First-principles data

DFT-r2SCAN run on monoclinic Ag7Au5 [C2/m] finished: energy above hull = 35 meV/atom, cohesive energy = 3.14 eV/atom, states at Fermi level = 0.26 per eV per atom, unenhanced Sommerfeld coefficient = 7.3 mJ/(mol K²), density = 13.73 g/cm³, formation energy with spin-orbit coupling = -0.034 eV/atom
r²SCAN+rVV10 run on monoclinic BaPdAuBi2 [P21/m] finished: energy above hull = 25 meV/atom, cohesive energy = 3.76 eV/atom, states at Fermi level = 0.39 per eV per atom, unenhanced Sommerfeld coefficient = 4.60 mJ/(mol K²), density = 10.55 g/cm³, formation energy with spin-orbit coupling = -0.621 eV/atom
DFT-r2SCAN run on cubic Sc3Al3C [Fd-3m] finished: energy above hull = 68 meV/atom, cohesive energy = 4.89 eV/atom, states at Fermi level = 0.61 per eV per atom, unenhanced Sommerfeld coefficient = 10.15 mJ/(mol K²), density = 3.21 g/cm³
DFT-r2SCAN run on Pd5Si [Cm] finished: energy above hull = 63 meV/atom, cohesive energy = 4.55 eV/atom, states at Fermi level = 0.51 per eV per atom, unenhanced Sommerfeld coefficient = 7.26 mJ/(mol K²), density = 10.61 g/cm³; vs experiment: Pd5Si (monoclinic, P21): density = 10.76 g/cm³ (calculated from X-ray cell)
DFT-r2SCAN run on tetragonal VNi12Al3 [P4/mmm] finished: energy above hull = 1 meV/atom, cohesive energy = 4.84 eV/atom, states at Fermi level = 0.52 per eV per atom, unenhanced Sommerfeld coefficient = 19.5 mJ/(mol K²), density = 7.95 g/cm³
DFT-r2SCAN run on Li3ZnGa [P21/m] finished: energy above hull = 5 meV/atom, cohesive energy = 2.08 eV/atom, states at Fermi level = 0.23 per eV per atom, unenhanced Sommerfeld coefficient = 2.75 mJ/(mol K²), density = 3.47 g/cm³
DFT-r2SCAN run on tetragonal NbMnCo2 [P4/mmm] finished: energy above hull = 64 meV/atom, cohesive energy = 4.94 eV/atom, states at Fermi level = 0.47 per eV per atom, unenhanced Sommerfeld coefficient = 4.44 mJ/(mol K²), density = 8.31 g/cm³
DFT-r2SCAN run on LaPdPt4 [P-6m2] finished: energy above hull = 0.0 meV/atom, cohesive energy = 5.93 eV/atom, states at Fermi level = 0.62 per eV per atom, unenhanced Sommerfeld coefficient = 8.76 mJ/(mol K²), density = 15.28 g/cm³, formation energy with spin-orbit coupling = -0.787 eV/atom
DFT-r2SCAN run on Ca3Rh6Ge5 [Pmmn] finished: energy above hull = 33 meV/atom, cohesive energy = 4.96 eV/atom, states at Fermi level = 0.33 per eV per atom, unenhanced Sommerfeld coefficient = 10.9 mJ/(mol K²), density = 7.28 g/cm³
DFT-r2SCAN run on hexagonal Hf6CrGa2 [P-62m] finished: energy above hull = 70 meV/atom, cohesive energy = 5.50 eV/atom, states at Fermi level = 0.65 per eV per atom, unenhanced Sommerfeld coefficient = 13.68 mJ/(mol K²), density = 11.84 g/cm³, formation energy with spin-orbit coupling = -0.243 eV/atom
DFT-r2SCAN run on monoclinic Pd5Au7 [C2/m] finished: energy above hull = 45 meV/atom, cohesive energy = 3.77 eV/atom, states at Fermi level = 0.40 per eV per atom, unenhanced Sommerfeld coefficient = 11.4 mJ/(mol K²), density = 15.97 g/cm³, formation energy with spin-orbit coupling = -0.070 eV/atom
DFT-r2SCAN run on MgTi4Ni5 [P4/mmm] finished: energy above hull = 56 meV/atom, cohesive energy = 4.69 eV/atom, states at Fermi level = 1.05 per eV per atom, unenhanced Sommerfeld coefficient = 24.8 mJ/(mol K²), density = 6.22 g/cm³
DFT-r2SCAN run on orthorhombic YScGe2 [Pmc21] finished: energy above hull = 40 meV/atom, cohesive energy = 4.88 eV/atom, states at Fermi level = 0.43 per eV per atom, unenhanced Sommerfeld coefficient = 4.04 mJ/(mol K²), density = 5.53 g/cm³
DFT-r2SCAN run on monoclinic ScAgGa [C2/m] finished: energy above hull = 38 meV/atom, cohesive energy = 3.68 eV/atom, states at Fermi level = 0.45 per eV per atom, unenhanced Sommerfeld coefficient = 3.15 mJ/(mol K²), density = 6.63 g/cm³
DFT-r2SCAN run on orthorhombic CeBeH5 [Imm2] finished: energy above hull = 3 meV/atom, cohesive energy = 3.18 eV/atom, states at Fermi level = 0.07 per eV per atom, unenhanced Sommerfeld coefficient = 1.19 mJ/(mol K²), density = 4.47 g/cm³
DFT-r2SCAN run on tetragonal Y5GaSe4 [I4/m] finished: energy above hull = 0.0 meV/atom, cohesive energy = 5.19 eV/atom, states at Fermi level = 0.30 per eV per atom, unenhanced Sommerfeld coefficient = 7.2 mJ/(mol K²), density = 5.64 g/cm³
DFT-r2SCAN run on rhombohedral Hf3Co8Ga [R3m] finished: energy above hull = 58 meV/atom, cohesive energy = 5.23 eV/atom, states at Fermi level = 0.87 per eV per atom, unenhanced Sommerfeld coefficient = 24.7 mJ/(mol K²), density = 11.25 g/cm³, formation energy with spin-orbit coupling = -0.258 eV/atom
DFT-r2SCAN run on Mg3In5 [Cm] finished: energy above hull = 61 meV/atom, cohesive energy = 2.19 eV/atom, states at Fermi level = 0.38 per eV per atom, unenhanced Sommerfeld coefficient = 7.20 mJ/(mol K²), density = 5.52 g/cm³
DFT-r2SCAN run on tetragonal Ba2Mg4InSn3 [P-4m2] finished: energy above hull = 1 meV/atom, cohesive energy = 2.86 eV/atom, states at Fermi level = 0.29 per eV per atom, unenhanced Sommerfeld coefficient = 6.9 mJ/(mol K²), density = 4.79 g/cm³, formation energy with spin-orbit coupling = -0.548 eV/atom
r²SCAN+rVV10 run on rhombohedral Rb4LiPa3S8 [R-3m] finished: energy above hull = 46 meV/atom, cohesive energy = 4.86 eV/atom, states at Fermi level = 0.39 per eV per atom, unenhanced Sommerfeld coefficient = 14.9 mJ/(mol K²), density = 4.94 g/cm³, formation energy with spin-orbit coupling = -1.718 eV/atom
DFT-r2SCAN run on orthorhombic FeNiPt2 [Cmmm] finished: energy above hull = 56 meV/atom, cohesive energy = 5.42 eV/atom, states at Fermi level = 0.78 per eV per atom, unenhanced Sommerfeld coefficient = 7.36 mJ/(mol K²), density = 15.47 g/cm³, formation energy with spin-orbit coupling = -0.236 eV/atom; vs experiment: FeNiPt2 (ferronickelplatinum, P4/mmm): density = 15.39 g/cm³
DFT-r2SCAN run on orthorhombic SrRu2C2 [Fddd] finished: energy above hull = 18 meV/atom, cohesive energy = 5.99 eV/atom, states at Fermi level = 0.18 per eV per atom, unenhanced Sommerfeld coefficient = 2.05 mJ/(mol K²), density = 7.42 g/cm³
DFT-r2SCAN run on orthorhombic NdPdGe2 [Cmcm] finished: energy above hull = 6 meV/atom, states at Fermi level = 0.33 per eV per atom, unenhanced Sommerfeld coefficient = 3.12 mJ/(mol K²), density = 8.04 g/cm³
DFT-r2SCAN run on Ca2Mg2In2N [I41/amd] finished: energy above hull = 42 meV/atom, cohesive energy = 3.08 eV/atom, states at Fermi level = 0.21 per eV per atom, unenhanced Sommerfeld coefficient = 3.50 mJ/(mol K²), density = 4.12 g/cm³
DFT-r2SCAN run on rhombohedral Sr2LaAl9 [R-3m] finished: energy above hull = 41 meV/atom, cohesive energy = 3.62 eV/atom, states at Fermi level = 0.44 per eV per atom, unenhanced Sommerfeld coefficient = 12.6 mJ/(mol K²), density = 3.57 g/cm³
DFT-r2SCAN run on tetragonal Sr2Pt4Sn3Si [P-4m2] finished: energy above hull = 71 meV/atom, cohesive energy = 4.90 eV/atom, states at Fermi level = 0.41 per eV per atom, unenhanced Sommerfeld coefficient = 9.7 mJ/(mol K²), density = 10.07 g/cm³, formation energy with spin-orbit coupling = -0.800 eV/atom
DFT-r2SCAN run on LaCu3P2 [C2/m] finished: energy above hull = 4 meV/atom, cohesive energy = 4.43 eV/atom, states at Fermi level = 0.13 per eV per atom, unenhanced Sommerfeld coefficient = 1.86 mJ/(mol K²), density = 6.60 g/cm³
r²SCAN+rVV10 run on Y5TeSe5 [C2/m] finished: energy above hull = 59 meV/atom, cohesive energy = 5.45 eV/atom, states at Fermi level = 0.34 per eV per atom, unenhanced Sommerfeld coefficient = 8.8 mJ/(mol K²), density = 5.49 g/cm³, formation energy with spin-orbit coupling = -2.018 eV/atom
DFT-r2SCAN run on rhombohedral ordered Hf0.75Zr0.25Nb2 [R3m] finished: energy above hull = 59 meV/atom, cohesive energy = 6.30 eV/atom, states at Fermi level = 1.89 per eV per atom, unenhanced Sommerfeld coefficient = 13.35 mJ/(mol K²), density = 9.53 g/cm³, formation energy with spin-orbit coupling = 0.054 eV/atom
DFT-r2SCAN run on tetragonal Zr3Pd2 [P4/mbm] finished: energy above hull = 55 meV/atom, cohesive energy = 5.57 eV/atom, states at Fermi level = 0.89 per eV per atom, unenhanced Sommerfeld coefficient = 10.45 mJ/(mol K²), density = 8.16 g/cm³
r²SCAN+rVV10 run on monoclinic AgBi2Se4 [C2/m] finished: energy above hull = 71 meV/atom, cohesive energy = 3.00 eV/atom, states at Fermi level = 0.67 per eV per atom, unenhanced Sommerfeld coefficient = 11.13 mJ/(mol K²), density = 7.33 g/cm³, formation energy with spin-orbit coupling = -0.203 eV/atom
DFT-r2SCAN run on MnFe2 [Cmcm] finished: energy above hull = 161 meV/atom, cohesive energy = 4.03 eV/atom, states at Fermi level = 0.61 per eV per atom, unenhanced Sommerfeld coefficient = 4.29 mJ/(mol K²), density = 7.05 g/cm³